Calculated properties

According to revPBE, ordered Zr0.75Hf0.25 [Pm-3m, #221] has a minimum optical phonon frequency ω_min at the Γ point (imaginary modes negative) of 98.90 1/cm.